Computed values

GGA-PBEsol run on Ti2NbVPt12 (space group I4/mmm) finished: cell volume (32 atoms) = 475.9 Å³
LDA run on fluorite-type purple gold finished: cell volume (Z = 4) = 211.8 Å³, volume per atom = 17.65 Å³
rev-vdW-DF2 run on YRh2PtB (space group #123) finished: cell volume (5 atoms) = 74.73 Å³
GGA-PBEsol run on Ca3SiO (space group Imma) finished: cell volume = 404.7 Å³, number of atoms in the cell = 20
MS2 run on SnGeSi4 (space group #119) finished: cell volume (Z = 2) = 269.6 Å³
GGA-PBEsol run on PbHg2ZnTe4 (space group R3m) finished: cell volume (hexagonal axes, Z = 3) = 847.3 Å³
HSE06 run on PbMn3InAl7Te16 (space group P1) finished: cell volume = 928.2 Å³, number of atoms in the cell = 28, volume per atom = 33.15 Å³
r²SCAN run on Ti4GaCN2 (space group P63/mmc) finished: cell volume (Z = 2) = 181.9 Å³
MS0 run on LiCaCl3 (space group #161) finished: cell volume (hexagonal axes, Z = 6) = 712.4 Å³
r2SCAN+D4 run on AgBi3S5 (space group #193) finished: cell volume = 394.7 Å³, number of formula units Z = 2, volume per atom = 21.93 Å³
GGA-PBEsol run on MoGeSi (space group #42) finished: cell volume (36 atoms) = 505.4 Å³
CHGNet 0.3.0 (machine-learned potential) run on HfSi4CGe4 (space group #160) (remark: doubtful: it relaxed to a cell whose proportions differ from the given one's by over 8%) finished: cell volume (hexagonal axes, 30 atoms) = 555.1 Å³
GGA-PBEsol run on Ti4Si3Ge (space group P2/m) finished: cell volume (8 atoms) = 117.2 Å³, volume per atom = 14.65 Å³
MACE-MPA-0 (machine-learned potential) run on hexagonal tungsten monocarbide (space group #187) finished: cell volume (2 atoms) = 20.47 Å³
optB88-vdW run on ZrPd (space group Cmcm) finished: cell volume = 153.3 Å³, number of atoms in the cell = 8
LDA run on HfMnIrRh (space group #216) finished: cell volume = 239.0 Å³, number of atoms in the cell = 16
r²SCAN run on Cu(N2)(AsF6) (space group #19) finished: cell volume (Z = 4) = 596.8 Å³
MACE-MPA-0 (machine-learned potential) run on Ga2S2Te (space group #109) finished: cell volume (20 atoms) = 546.5 Å³, volume per atom = 27.33 Å³
r2SCAN+rVV10 run on Hg5Ga2Se8 (space group #119) finished: cell volume (30 atoms) = 812.7 Å³, volume per atom = 27.09 Å³
r2SCAN+U+rVV10 run on iron(III) vanadate (space group #2) finished: cell volume = 139.8 Å³, number of atoms in the cell = 12, volume per atom = 11.65 Å³
r2SCAN+D4 run on Pt3SiC32S16F48 (space group #2) finished: cell volume (Z = 1) = 1440 Å³
r²SCAN run on Ba2Zn7(AsO4)6 (space group #147) finished: cell volume = 569.8 Å³, number of atoms in the cell = 39, volume per atom = 14.61 Å³
GGA-PBEsol run on Lu3O4Br (space group #123) finished: cell volume (8 atoms) = 127.7 Å³
r2SCAN+SOC run on Mo (space group Pm-3n) finished: cell volume = 127.1 Å³, number of atoms in the cell = 8, volume per atom = 15.89 Å³